compound & symmetry & system & method & remark & result & expt. \\
\hline
Tm(OH)2Cl & P21/m & - & HSE & 4f levels left out & calculated bandgap in the monolayer limit 5.78 eV & - \\
CrTa2O6 & P21/c & - & HSE & - & calculated bandgap energy 1.39 eV & - \\
CeB4O6(OH)2Cl & Cc & - & r2SCAN+U & without LO-TO splitting & highest Γ-point phonon frequency 3646 cm^-1 & - \\
LuCoPO & P4/nmm & +0.75% biaxial strain in the (001) plane & GGA-PBEsol & - & lowest ω_opt(Γ) (< 0 if imaginary) 69.19 cm^-1 & - \\
hexagonal tantalum disilicide (10-10) on top of cubic TbNiSb(100) & - & - & r2SCAN+rVV10 & this method failed a lab check: work of separation & interface separation energy 2.73 J/m2 & - \\
ScPdSn & P-62m & +2% uniaxial strain along [0001] & HSE & - & calculated bandgap energy 0.00 eV & - \\
Ag-Au-Pd-Sn compound AgAu4PdSn2 & Pmm2 & - & SG4 & - & formation energy -0.16 eV atom⁻¹ & - \\
Ca-Mg-In compound Ca2MgIn2 & C2/m & - & r²SCAN & - & density of states at the Fermi energy 0.52 per eV per atom & - \\
molybdenum phosphide (MoP2) & Cmc21 & - & r²SCAN & - & Mo 4d projected DOS at the Fermi level (states/eV per Mo atom) 0.37; P 3p projected DOS at the Fermi level (states/eV per P atom) 0.050 & - \\
lanthanum manganese silicide (LaMnSi) & P4/nmm & - & r²SCAN & - & formation energy -0.61 eV atom⁻¹ & - \\
V-Mn-Al compound VMnAl2 & F-43m & (110) surface plane, 4.1 Å thin film & r²SCAN & doubtful & work function φ 4.32 eV & - \\
ScPt5Sb & P4/mmm & - & r²SCAN & - & shear modulus μ 74.4 GPa; E-modulus 198 GPa; Poisson coefficient 0.33; ρ 15.7 g/cm^3; bulk modulus B 193 GPa; A_U 0.30 & - \\
strontium magnesium niobium oxide (Sr2MgNbO6) & C2/m & - & MACE-MPA-0 (machine-learned potential) & without LO-TO splitting & highest Γ-point phonon frequency 697 cm^-1 & - \\
lead mercury sulfide (Pb5HgS6) & C2/m & +1.6% isotropic strain within the (001) plane & GGA-PBEsol & doubtful: the gap is so narrow that the bands may be inverted & hole conductivity effective mass (directional harmonic mean) 0.296 mₑ & - \\
NiPTe & P3m1 & - & PBEsol+DMFT & - & maximum PM-phase persistent d-shell moment 0.024 Bohr magnetons; maximum short-time (τ = 0) d-shell moment 1.008 Bohr magnetons; quasiparticle mass enhancement 1.070 & - \\
rubidium neodymium thulium telluride (Rb3Nd2TmTe6) & C2/m & - & r2SCAN+rVV10 & - & shortest Tm–Te distance 3.07 Å; shortest Nd–Te distance 3.18 Å; shortest Rb–Te distance 3.59 Å & - \\
scandium vanadium carbide (ScVC2) & P63/mmc & - & r²SCAN & - & shear modulus μ 151 GPa; E-modulus 367 GPa; Poisson coefficient 0.21; ρ 4.70 g/cm^3; bulk modulus B 214 GPa; A_U 0.05 & - \\
monoclinic B2S3 & P21/c & - & vdW-DF-cx & - & formation energy -0.41 eV atom⁻¹ & formation enthalpy -252.3 kJ/mol (monoclinic, 298 K) \\
lutetium carbide (Lu3C) & Immm & - & r²SCAN & - & B_0 67 GPa & - \\
Ti-Nb-Mo compound TiNbMo6 & P4/mmm & neutral Mo antisite on the Nb site, 32-atom supercell, referenced to the pure elements & r²SCAN & - & formation enthalpy 0.07 eV & - \\
BaSnCuSe3 & P21/m & +2% biaxial strain in the (010) plane & r²SCAN & - & lattice parameter a 9.087 Å; lattice constant b 4.137 Å; c lattice constant 9.256 Å; ρ 5.520 g/cm^3; nearest-neighbor distance averaged over all atoms 2.733 Å; minimum first-shell distance around Se 2.435 Å & - \\
Pd8Ge2P & C2/m & - & r²SCAN & - & ε_1 at 633 nm -0.81; absorptive part ε_2 of the complex permittivity for 633 nm light 20 & - \\
ordered Hf0.8Zr0.2S0.2Se1.8 & P3m1 & - & vdW-DF3-opt1 & - & formation energy -1.41 eV atom⁻¹ & - \\
SnGeSi6 & P-42m & +1.2% biaxial strain in the (001) plane & r²SCAN & - & calculated bandgap energy 0.41 eV & - \\